Simulation summary

According to CHGNet 0.3.0+D3(BJ) (machine-learned potential), Rb3CrO3F3 (R3) has a unit cell volume (hexagonal axes, 30 atoms) of 552.2 Å³. According to r2SCAN+rVV10, ScY2H3Te3 (P-6m2) has a unit cell volume (9 atoms) of 165.8 Å³ and a volume per atom of 18.42 Å³. At the r2SCAN level, Hf4Ni4YCsTe10 (Cm) shows a unit cell volume (40 atoms) of 1462 Å³. At the r2SCAN level, DyNiSb (F-43m) shows a unit cell volume (12 atoms) of 253.8 Å³ and a volume per atom of 21.15 Å³. At the HSE06 level, AlNi2Ti (I4/mmm) shows a unit cell volume of 99.75 Å³ and a number of formula units Z of 2. According to r2SCAN+rVV10, Zr3AgSe6 (P-31m) has a unit cell volume (Z = 1) of 242.6 Å³ and a volume per atom of 24.26 Å³. At the PET-OMat-S (machine-learned potential) level, barium monosilicide (Cmcm) shows a unit cell volume (Z = 4) of 255.7 Å³. At the EAM (force field) level, NiCu3 (Pmmm) shows a unit cell volume (Z = 1) of 46.44 Å³. According to r2SCAN, SnSi4 (Imma) has a unit cell volume of 452.2 Å³ and a number of formula units Z of 4. According to PBEsol+D3(BJ), cadmium diphosphide (Pna2_1) has a unit cell volume of 265.5 Å³, a number of atoms in the cell of 12 and a volume per atom of 22.13 Å³. According to LDA, C3Si (Pmma) has a unit cell volume (Z = 2) of 62.17 Å³ and a volume per atom of 7.771 Å³. At the r2SCAN level, LiTlO (Pmmn) shows a unit cell volume (Z = 2) of 100.5 Å³. According to r2SCAN, LiAlPb2O6 (P-31m) has a unit cell volume of 113.4 Å³, a number of formula units Z of 1 and a volume per atom of 11.34 Å³. At the MACE-MPA-0 (machine-learned potential) level, LiZnC12 (P6/mmm) (remark: doubtful: it relaxed to a cell whose proportions differ from the given one's by over 8%) shows a unit cell volume of 167.9 Å³ and a number of formula units Z of 1. At the PBEsol level, Ga2ScAg3Se6 (I-4) shows a unit cell volume of 1202 Å³, a number of formula units Z of 4 and a volume per atom of 25.05 Å³. According to r2SCAN, ZnIn2Se4 (I-4) has a unit cell volume (14 atoms) of 384.5 Å³. According to PBE, cesium metavanadate (Pbcm) (remark: it relaxed far from the starting structure) has a unit cell volume (20 atoms) of 458.2 Å³. According to PBE, CuAl2-type Ta2Ni (I4/mcm) has a unit cell volume of 188.8 Å³, a number of formula units Z of 4 and a volume per atom of 15.74 Å³. According to MACE-MPA-0 (machine-learned potential), ordered Sn0.25Si0.75 (P-4m2) has a unit cell volume (4 atoms) of 95.91 Å³. According to r2SCAN, Zr4SiN2 (Cmcm) has a unit cell volume of 430.1 Å³ and a number of formula units Z of 4. According to r2SCAN, Ag3Fr3Sb2 (R-3m) has a unit cell volume (hexagonal axes, Z = 3) of 947.0 Å³. According to PBEsol, ordered Cd0.25Mg0.75Te (R3m) has a unit cell volume (hexagonal axes, 24 atoms) of 805.7 Å³. According to r2SCAN, Bi2ZrNb3P2 (P3m1) has a unit cell volume (8 atoms) of 161.9 Å³ and a volume per atom of 20.24 Å³. At the SevenNet-l3i5 (machine-learned potential) level, Ta2NbPAs2 (Pm) shows a unit cell volume (6 atoms) of 109.9 Å³ and a volume per atom of 18.31 Å³. According to HSE06, rock salt zirconium nitride has a unit cell volume (Z = 4) of 95.00 Å³. At the PBEsol level, PtCoSi (P4/nmm) shows a unit cell volume of 74.71 Å³ and a number of atoms in the cell of 6. According to MACE-MPA-0 (machine-learned potential), InCuNi4 (F-43m) has a unit cell volume of 305.7 Å³ and a number of atoms in the cell of 24. At the r2SCAN level, orthorhombic SnAg3 shows a unit cell volume (8 atoms) of 150.7 Å³ and a volume per atom of 18.84 Å³. At the r2SCAN+D3(BJ) level, V2TiHfSi8 (Cm) shows a unit cell volume of 329.1 Å³, a number of atoms in the cell of 24 and a volume per atom of 13.71 Å³. At the SevenNet-0 (machine-learned potential) level, FePt (I4_1/amd) shows a unit cell volume (Z = 4) of 111.2 Å³. At the r2SCAN level, RhZr2Si (Pmc2_1) shows a unit cell volume of 146.6 Å³ and a number of formula units Z of 2. At the WC level, Pb3Sn2Se6 (C2) shows a unit cell volume of 645.9 Å³ and a number of atoms in the cell of 22.